Calculated properties

| Formula | Symmetry | Method | Result |
|---|---|---|---|
| BaNiSn$_2$Ge | I4mm, #107 | WC | conventional cell volume (10 atoms) 231.4 Å³ |
| Na5GaS4 | P-421c | r2SCAN | conventional cell volume (20 atoms) 491.2 Å³ |
| NaAgClBr | R3m, #160 | PBE | conventional cell volume (hexagonal axes, 12 atoms) 292.7 Å³ |
| Mg$_4$S$_3$Te | P$\bar{4}$m2, #115 | PET-MAD-S 1.6+D3(BJ) (machine-learned potential) | conventional cell volume 197.5 Å³; number of formula units Z 1 |
| Zn$_3$MoN$_4$ | Pm, #6 | WC | conventional cell volume (8 atoms) 98.98 Å³ |
| Hg$_3$In$_3$As$_2$PSe$_3$ | Cm, #8 | N12 | conventional cell volume 676.2 Å³; number of atoms in the cell 24; volume per atom 28.17 Å³ |
| BaSn$_3$ | P6$_3$/mmc, #194 | r2SCAN | conventional cell volume 258.3 Å³; number of atoms in the cell 8 |
| CsCoNO$_4$ | Pna2$_1$, #33 | PBE+U | conventional cell volume (Z = 4) 414.4 Å³ |
| MgLaNO | Pmc21 | vdW-DF3-opt2 | conventional cell volume (8 atoms) 130.9 Å³ |
| HfZr2RuN4 | P-6m2 | PET-MAD-S 1.6 (machine-learned potential) | conventional cell volume 90.72 Å³; number of formula units Z 1 |
| TaWTe$_4$ | Pmn2$_1$, #31 | r2SCAN+rVV10 | conventional cell volume (12 atoms) 313.3 Å³ |
| ferrous molybdate | P$\bar{1}$, #2 | r2SCAN+U | conventional cell volume 131.4 Å³; number of formula units Z 2 |
| NbVO$_4$ | Cmmm, #65 | PBE | conventional cell volume (Z = 2) 133.8 Å³ |
| CaMg$_2$ | P6$_3$/mmc, #194 | LDA | conventional cell volume 316.2 Å³; number of formula units Z 4; volume per atom 26.35 Å³ |
| TiHI | P6$_3$/mmc, #194 | PBE | conventional cell volume 149.2 Å³; number of formula units Z 2 |
| Ti4SnN3 | P63/mmc | r2SCAN | conventional cell volume (Z = 2) 189.0 Å³ |